First-principles data

When holes in the valence band of monoclinic ordered Bi2Te2.5S0.5 [#8] is calculated with r2SCAN with spin–orbit coupling (remark: The undoped crystal's own electrons and holes change the coefficient by 10 μV/K or more up to 10¹⁹ per cm³ at 300 K, up to 10²⁰ at 600 K and up to 10²⁰ at 900 K, and the second set's often at heavier doping and lower temperature too. Those values, of which some even have their sign reversed, hang on the gap, and on giving electrons and holes the same relaxation time. r2SCAN usually makes a gap too narrow. HSE06 gives these bands a gap of 0.04 eV), the Seebeck coefficient α for a doping density of 1e+18/cm³ at 300 K is 24 μV/K, the Seebeck coefficient α for a doping density of 1e+19/cm³ at 300 K is 204 μV/K, the Seebeck coefficient α for a doping density of 1e+20/cm³ at 300 K is 133 μV/K and the Seebeck coefficient α for a doping density of 1e+21/cm³ at 300 K is 24 μV/K.
We ran HSE06 with spin–orbit coupling on mobile electrons in monoclinic CaP2 [#14] and found that its Seebeck coefficient α for a doping density of 1e+18/cm³ at 300 K is -527 μV/K, its Seebeck coefficient α for a doping density of 1e+19/cm³ at 300 K is -332 μV/K, its Seebeck coefficient α for a doping density of 1e+20/cm³ at 300 K is -162 μV/K and its Seebeck coefficient α for a doping density of 1e+21/cm³ at 300 K is -60 μV/K.
We ran r2SCAN with spin–orbit coupling on electrons in PbS [Pm-3m] (remark: The undoped crystal's own electrons and holes change the coefficient by 10 μV/K or more up to 10²¹ per cm³ at 300 K, up to 10²¹ at 600 K and up to 10²¹ at 900 K, and the second set's often at heavier doping and lower temperature too. Those values, of which some even have their sign reversed, hang on the overlap, and on giving electrons and holes the same relaxation time. r2SCAN can close a real gap. HSE06 gives these bands no gap) and found that its Seebeck coefficient α for a doping density of 1e+18/cm³ at 300 K is 45 μV/K, its Seebeck coefficient α for a doping density of 1e+19/cm³ at 300 K is 45 μV/K, its Seebeck coefficient α for a doping density of 1e+20/cm³ at 300 K is 45 μV/K and its Seebeck coefficient α for a doping density of 1e+21/cm³ at 300 K is 16 μV/K.
When holes in the valence band of rhombohedral ScGaO3 [#148] is calculated with HSE06 with spin–orbit coupling, the Seebeck coefficient α for a doping density of 1e+18/cm³ at 300 K is 783 μV/K, the Seebeck coefficient α for a doping density of 1e+19/cm³ at 300 K is 584 μV/K, the Seebeck coefficient α for a doping density of 1e+20/cm³ at 300 K is 387 μV/K and the Seebeck coefficient α for a doping density of 1e+21/cm³ at 300 K is 196 μV/K.
We ran r2SCAN with spin–orbit coupling on electrons in zinc-blende BeS [F-43m] and found that its Seebeck coefficient α for a doping density of 1e+18/cm³ at 300 K is -471 μV/K, its Seebeck coefficient α for a doping density of 1e+19/cm³ at 300 K is -276 μV/K, its Seebeck coefficient α for a doping density of 1e+20/cm³ at 300 K is -107 μV/K and its Seebeck coefficient α for a doping density of 1e+21/cm³ at 300 K is -27 μV/K.
We ran HSE06 with spin–orbit coupling on mobile electrons in orthorhombic CsCuO [#63] and found that its Seebeck coefficient α for a doping density of 1e+18/cm³ at 300 K is -562 μV/K, its Seebeck coefficient α for a doping density of 1e+19/cm³ at 300 K is -365 μV/K, its Seebeck coefficient α for a doping density of 1e+20/cm³ at 300 K is -180 μV/K and its Seebeck coefficient α for a doping density of 1e+21/cm³ at 300 K is -45 μV/K.
We ran HSE06 with spin–orbit coupling on mobile electrons in rhombohedral perovskite LaGaO3 and found that its Seebeck coefficient α for a doping density of 1e+18/cm³ at 300 K is -398 μV/K, its Seebeck coefficient α for a doping density of 1e+19/cm³ at 300 K is -206 μV/K and its Seebeck coefficient α for a doping density of 1e+20/cm³ at 300 K is -66 μV/K.
When holes in brannerite-type MgV2O6 [C2/m] is calculated with r2SCAN with spin–orbit coupling, the Seebeck coefficient α for a doping density of 1e+18/cm³ at 300 K is 723 μV/K, the Seebeck coefficient α for a doping density of 1e+19/cm³ at 300 K is 524 μV/K, the Seebeck coefficient α for a doping density of 1e+20/cm³ at 300 K is 327 μV/K and the Seebeck coefficient α for a doping density of 1e+21/cm³ at 300 K is 139 μV/K.
We ran HSE06 with spin–orbit coupling on holes in C12H12CdN12 [P-1] (remark: The holes are so heavy that they may hop rather than move in bands, which the calculation assumes) and found that its Seebeck coefficient α for a doping density of 1e+18/cm³ at 300 K is 745 μV/K, its Seebeck coefficient α for a doping density of 1e+19/cm³ at 300 K is 547 μV/K, its Seebeck coefficient α for a doping density of 1e+20/cm³ at 300 K is 348 μV/K and its Seebeck coefficient α for a doping density of 1e+21/cm³ at 300 K is 148 μV/K.
We ran HSE06 with spin–orbit coupling on electrons in BiSiSe3 [R-3] and found that its Seebeck coefficient α for a doping density of 1e+18/cm³ at 300 K is -310 μV/K, its Seebeck coefficient α for a doping density of 1e+19/cm³ at 300 K is -139 μV/K, its Seebeck coefficient α for a doping density of 1e+20/cm³ at 300 K is -53 μV/K and its Seebeck coefficient α for a doping density of 1e+21/cm³ at 300 K is -41 μV/K.
We ran r2SCAN with spin–orbit coupling on holes in the valence band of orthorhombic Li3AuS2 [#72] and found that its Seebeck coefficient α for a doping density of 1e+18/cm³ at 300 K is 459 μV/K, its Seebeck coefficient α for a doping density of 1e+19/cm³ at 300 K is 269 μV/K, its Seebeck coefficient α for a doping density of 1e+20/cm³ at 300 K is 129 μV/K and its Seebeck coefficient α for a doping density of 1e+21/cm³ at 300 K is 46 μV/K.
We ran HSE06 with spin–orbit coupling on holes in the valence band of monoclinic RbSbO2 [#15] and found that its Seebeck coefficient α for a doping density of 1e+18/cm³ at 300 K is 731 μV/K, its Seebeck coefficient α for a doping density of 1e+19/cm³ at 300 K is 533 μV/K, its Seebeck coefficient α for a doping density of 1e+20/cm³ at 300 K is 335 μV/K and its Seebeck coefficient α for a doping density of 1e+21/cm³ at 300 K is 142 μV/K.
When mobile electrons in orthorhombic La3BiO7 [#63] is calculated with r2SCAN with spin–orbit coupling, the Seebeck coefficient α for a doping density of 1e+18/cm³ at 300 K is -471 μV/K, the Seebeck coefficient α for a doping density of 1e+19/cm³ at 300 K is -276 μV/K, the Seebeck coefficient α for a doping density of 1e+20/cm³ at 300 K is -109 μV/K and the Seebeck coefficient α for a doping density of 1e+21/cm³ at 300 K is -31 μV/K.
When mobile electrons in trigonal SrAgAlF6 [#163] is calculated with r2SCAN with spin–orbit coupling, the Seebeck coefficient α for a doping density of 1e+18/cm³ at 300 K is -426 μV/K, the Seebeck coefficient α for a doping density of 1e+19/cm³ at 300 K is -232 μV/K and the Seebeck coefficient α for a doping density of 1e+20/cm³ at 300 K is -78 μV/K.
When mobile electrons in hexagonal Zn2InGaO5 [#194] is calculated with r2SCAN with spin–orbit coupling, the Seebeck coefficient α for a doping density of 1e+18/cm³ at 300 K is -300 μV/K and the Seebeck coefficient α for a doping density of 1e+19/cm³ at 300 K is -124 μV/K.
When holes in SnTa2O6 [C2/c] is calculated with r2SCAN with spin–orbit coupling, the Seebeck coefficient α for a doping density of 1e+18/cm³ at 300 K is 572 μV/K, the Seebeck coefficient α for a doping density of 1e+19/cm³ at 300 K is 374 μV/K, the Seebeck coefficient α for a doping density of 1e+20/cm³ at 300 K is 182 μV/K and the Seebeck coefficient α for a doping density of 1e+21/cm³ at 300 K is 43 μV/K.
When holes in the valence band of B-Nb2O5 is calculated with HSE06 with spin–orbit coupling, the Seebeck coefficient α for a doping density of 1e+18/cm³ at 300 K is 663 μV/K, the Seebeck coefficient α for a doping density of 1e+19/cm³ at 300 K is 465 μV/K, the Seebeck coefficient α for a doping density of 1e+20/cm³ at 300 K is 269 μV/K and the Seebeck coefficient α for a doping density of 1e+21/cm³ at 300 K is 100 μV/K.
When mobile electrons in rhombohedral MoTeO6 [#148] is calculated with HSE06 with spin–orbit coupling, the Seebeck coefficient α for a doping density of 1e+18/cm³ at 300 K is -537 μV/K, the Seebeck coefficient α for a doping density of 1e+19/cm³ at 300 K is -340 μV/K, the Seebeck coefficient α for a doping density of 1e+20/cm³ at 300 K is -158 μV/K and the Seebeck coefficient α for a doping density of 1e+21/cm³ at 300 K is -45 μV/K.
We ran r2SCAN with spin–orbit coupling on holes in Nb2Co2GaSb [I-42d] (remark: The undoped crystal's own electrons and holes change the coefficient by 10 μV/K or more up to 10¹⁹ per cm³ at 900 K, and the second set's often at heavier doping and lower temperature too. Those values hang on the gap, and on giving electrons and holes the same relaxation time. HSE06 gives these bands a gap of 1.22 eV) and found that its Seebeck coefficient α for a doping density of 1e+18/cm³ at 300 K is 504 μV/K, its Seebeck coefficient α for a doping density of 1e+19/cm³ at 300 K is 311 μV/K, its Seebeck coefficient α for a doping density of 1e+20/cm³ at 300 K is 147 μV/K and its Seebeck coefficient α for a doping density of 1e+21/cm³ at 300 K is 105 μV/K.
When holes in the valence band of wurtzite GaAs is calculated with HSE06 with spin–orbit coupling, the Seebeck coefficient α for a doping density of 1e+18/cm³ at 300 K is 357 μV/K, the Seebeck coefficient α for a doping density of 1e+19/cm³ at 300 K is 189 μV/K, the Seebeck coefficient α for a doping density of 1e+20/cm³ at 300 K is 89 μV/K and the Seebeck coefficient α for a doping density of 1e+21/cm³ at 300 K is 31 μV/K.
When holes in the valence band of cubic Ag3PS4 [#218] is calculated with r2SCAN with spin–orbit coupling (remark: The undoped crystal's own electrons and holes change the coefficient by 10 μV/K or more up to 10¹⁸ per cm³ at 900 K, and the second set's often at heavier doping and lower temperature too. Those values hang on the gap, and on giving electrons and holes the same relaxation time. r2SCAN usually makes a gap too narrow. HSE06 gives these bands a gap of 1.86 eV), the Seebeck coefficient α for a doping density of 1e+18/cm³ at 300 K is 628 μV/K, the Seebeck coefficient α for a doping density of 1e+19/cm³ at 300 K is 430 μV/K, the Seebeck coefficient α for a doping density of 1e+20/cm³ at 300 K is 238 μV/K and the Seebeck coefficient α for a doping density of 1e+21/cm³ at 300 K is 85 μV/K.
When holes in the valence band of triclinic TlC3H2S [#2] is calculated with r2SCAN with spin–orbit coupling, the Seebeck coefficient α for a doping density of 1e+18/cm³ at 300 K is 645 μV/K, the Seebeck coefficient α for a doping density of 1e+19/cm³ at 300 K is 447 μV/K, the Seebeck coefficient α for a doping density of 1e+20/cm³ at 300 K is 252 μV/K and the Seebeck coefficient α for a doping density of 1e+21/cm³ at 300 K is 79 μV/K.
When electrons in NaLiSi2O5·2H2O [C2/c] is calculated with r2SCAN with spin–orbit coupling, the Seebeck coefficient α for a doping density of 1e+18/cm³ at 300 K is -409 μV/K, the Seebeck coefficient α for a doping density of 1e+19/cm³ at 300 K is -218 μV/K and the Seebeck coefficient α for a doping density of 1e+20/cm³ at 300 K is -71 μV/K.
When holes in the valence band of tetragonal HfZr2Pt4Sb4 [#121] is calculated with HSE06 with spin–orbit coupling, the Seebeck coefficient α for a doping density of 1e+18/cm³ at 300 K is 512 μV/K, the Seebeck coefficient α for a doping density of 1e+19/cm³ at 300 K is 319 μV/K, the Seebeck coefficient α for a doping density of 1e+20/cm³ at 300 K is 154 μV/K and the Seebeck coefficient α for a doping density of 1e+21/cm³ at 300 K is 55 μV/K.